Na₃Ge₂Cl₇ (P1) by r²SCAN+rVV10 => lowest optical phonon frequency ω_opt(Γ) 50 1/cm, wavenumber of the highest vibrational mode at the Brillouin zone center with TO–LO splitting 297 1/cm, mean polar phonon frequency 96 1/cm
ScAgP₂S₆ (P3̄1c) by r²SCAN+D4 => lowest optical phonon frequency ω_opt(Γ) 26 1/cm, wavenumber of the highest vibrational mode at the Brillouin zone center with TO–LO splitting 601 1/cm, minimum eigenvalue of the static dielectric tensor 5.29